DFT results

crystal; space group; case; theory; remark; result
KNa2Cl3; P-3m1; -; DFT-r2SCAN; -; "energy above hull 17 meV/atom; cohesive energy 3.28 eV/atom; density 2.13 g/cm³"
rhombohedral NaBi2FeO6; R3; -; DFT-HSE06; -; calculated band gap 1.59 eV
TaN(10-10) [P-6m2] on hexagonal CuScO2(10-10); -; -; r2SCAN+rVV10 with HSE06 band edges; this method failed a lab check: a barrier's change between two metals on one substrate; "electron barrier 2.67 eV; hole barrier 0.982 eV"
rhombohedral ZnInPTe; R3m; -; r2SCAN+SOC; -; volume 27.1 Å³ per atom
monoclinic AgIn(HPO4)2; P2_1/c; -; DFT-r2SCAN; -; hole mass (at 5° from c) 38 m_e
rhombohedral PdCoO2(0001) on hexagonal BN(0001); -; -; r2SCAN+rVV10 with HSE06 band edges; this method failed a lab check: a barrier's change between two metals on one substrate; "electron barrier 2.13 eV; hole barrier 3.39 eV"
rhombohedral In3GaSe4; R3m; -; HSE06+D3(BJ); -; "calculated widest gap near the Fermi level 1.125 eV; calculated gap between filled and empty levels 1.125 eV"
rhombohedral ZnAl10O16; R3m; conduction-band electrons; HSE06 + spin-orbit coupling; -; "Seebeck coefficient at 300 K (doping 1e+18 per cm³) -375 μV/K; Seebeck coefficient at 300 K (doping 1e+19 per cm³) -187 μV/K; Seebeck coefficient at 300 K (doping 1e+20 per cm³) -55 μV/K"